{"compound": "Y2Zn17", "space_group": "R-3m", "method": "DFT-r2SCAN", "V_zz(Y) [×10²¹ V/m²]": -0.29, "Y-site field-gradient asymmetry parameter": 0.00}
{"compound": "C4H16ClN8NpO6", "space_group": "C2/c", "method": "r²SCAN+rVV10", "V_zz(Cl) [×10²¹ V/m²]": 4.91, "Cl-site field-gradient asymmetry parameter": 0.16, "Cl quadrupolar coupling constant C_Q (absolute value) [MHz]": 9.69, "highest NQR transition frequency for Cl [MHz]": 4.87}
{"compound": "gallium tribromide (GaBr3)", "space_group": "P21/c", "method": "r²SCAN+rVV10", "V_zz(Ga) [×10²¹ V/m²]": -9.80, "Ga-site field-gradient asymmetry parameter": 0.68, "Ga quadrupolar coupling constant C_Q (absolute value) [MHz]": 40.5, "highest NQR transition frequency for Ga [MHz]": 21.8}
{"compound": "HgCdGeO4", "space_group": "Cmcm", "method": "DFT-r2SCAN", "V_zz(Cd) [×10²¹ V/m²]": 3.98, "Cd-site field-gradient asymmetry parameter": 0.17, "V_zz(Ge) [×10²¹ V/m²]": 2.06, "Ge quadrupolar coupling constant C_Q (absolute value) [MHz]": 9.74, "highest NQR transition frequency for Ge [MHz]": 1.62}
{"compound": "Pd12Cu6Bi", "space_group": "R-3", "method": "DFT-r2SCAN", "V_zz(Cu) [×10²¹ V/m²]": 0.62, "Cu-site field-gradient asymmetry parameter": 0.68, "Cu quadrupolar coupling constant C_Q (absolute value) [MHz]": 3.31, "highest NQR transition frequency for Cu [MHz]": 1.78, "V_zz(Bi) [×10²¹ V/m²]": 7.76, "Bi-site field-gradient asymmetry parameter": 0.00}
{"compound": "Ti4FeRh3", "space_group": "P4/mmm", "method": "DFT-r2SCAN", "V_zz(Fe) [×10²¹ V/m²]": 2.31, "Fe-site field-gradient asymmetry parameter": 0.00}
{"compound": "BaSnSb2", "space_group": "I4/mcm", "method": "r²SCAN+rVV10", "V_zz(Ba) [×10²¹ V/m²]": 7.53, "Ba-site field-gradient asymmetry parameter": 0.00, "Ba quadrupolar coupling constant C_Q (absolute value) [MHz]": 43.0, "highest NQR transition frequency for Ba [MHz]": 21.5, "V_zz(Sn) [×10²¹ V/m²]": -0.52, "Sn-site field-gradient asymmetry parameter": 0.00}
{"compound": "Hf2PtAl2", "space_group": "P4/mbm", "method": "DFT-r2SCAN", "V_zz(Hf) [×10²¹ V/m²]": -17.8, "Hf quadrupolar coupling constant C_Q (absolute value) [MHz]": 1453, "highest NQR transition frequency for Hf [MHz]": 311, "V_zz(Al) [×10²¹ V/m²]": 0.89, "Al-site field-gradient asymmetry parameter": 0.22}